Simulation summary

We ran HSE06 on PtTiO₄ (space group Cmmm, no. 65) (temperature: 300) and found that its lattice part of the thermal conductivity parallel to c at 300 K (Boltzmann transport theory, HSE06 hybrid DFT) is 41.96 W m⁻¹ K⁻¹.